Simulation summary

Compound  Symmetry  Theory  Remark  Total spin moment per formula unit [μB]
Al$_4$Ni$_5$Mn  P4/mmm, tetragonal  DFT (LDA)  -  4.03
Fe$_3$Bi$_3$S$_8$  R$\bar{3}$m, rhombohedral  DFT-PBE  another spin order may be lower  12.86
PbBaRaTeO$_6$  I$\bar{4}$, tetragonal  DFT-HSE06  -  0.00
Sn$_2$La  Cmcm, orthorhombic  r2SCAN+rVV10  -  0.00
Ni$_4$YCa  F$\bar{4}$3m, cubic  DFT-r2SCAN  -  0.32
Ag$_2$CuPt$_3$  P$\bar{3}$m1, trigonal  DFT-r2SCAN  -  0.00
MnMg$_{13}$  C2/m, monoclinic  rMS-RPBEl  not the ground state  3.39
Y$_4$Se$_3$S  I4/mmm, tetragonal  r2SCAN+rVV10  -  0.00
Mo$_5$Ge$_3$  P6$_3$/mcm, hexagonal  vdW-DF2  -  0.00
CsNpPuCl6  P-31c  r2SCAN+U  -  10.00
YI$_2$O$_6$Cl  P$\bar{6}$m2, hexagonal  r2SCANh  -  0.00
PdNiSi$_2$  Pmc2$_1$, orthorhombic  DFT-r2SCAN  -  0.00
Ga$_2$Y$_3$La  Pmc2$_1$, orthorhombic  DFT-r2SCAN  -  2.01
MnB2  P6/mmm  DFT-PBE  -  0.00
MnNiP  Pnma  DFT-r2SCAN  other calculations of this phase find no net moment  2.92
TiNiO$_3$  R3c, rhombohedral  DFT-HSE06  -  0.00
Al$_2$ScO$_3$N  R3m, rhombohedral  DFT-r2SCAN  -  0.00
CoFe$_6$  R$\bar{3}$, rhombohedral  DFT (LDA)  -  15.14
V$_2$FeBaNa$_2$O$_8$  P$\bar{3}$m1, trigonal  r2SCAN+U  the magnetic order is undecided  4.00
Ni$_3$RuSrO$_8$  R$\bar{3}$m, rhombohedral  SOGGA11  another spin order may be lower  3.90
CaSeO$_4$  I4$_1$/a, tetragonal  DFT-r2SCAN  -  0.00
CdRbCs$_2$I$_5$  I4/mcm, tetragonal  r2SCAN+rVV10  -  0.00
chalcopyrite CdSnP2  I-42d  DFT-HSE06  -  0.00
Mn$_2$Hg$_{29}$Li$_4$Se$_{32}$  Cmm2, orthorhombic  r2SCAN+rVV10  the magnetic order is undecided  0.00
Fe$_5$NiO$_8$  R$\bar{3}$m, rhombohedral  r2SCAN+U  -  8.00
Re3Se2Te4  P-6m2  DFT-PBEsol  another spin order may be lower  1.66
Ta$_2$RbO$_5$F  I$\bar{4}$m2, tetragonal  DFT-r2SCAN  -  0.00
ZnTe$_2$  Pa$\bar{3}$, cubic  r2SCAN+rVV10  -  0.00
SmSbO$_4$  P2$_1$/c, monoclinic  r2SCANh  4f moments left out  0.00
RaPtS2  Cmcm  r2SCAN+U  -  0.00
Co$_3$Fe$_6$Y$_2$Lu  R$\bar{3}$m, rhombohedral  N12  another spin order may be lower  16.03
CuSiAsS  Pmn2$_1$, orthorhombic  DFT-HSE06  -  0.00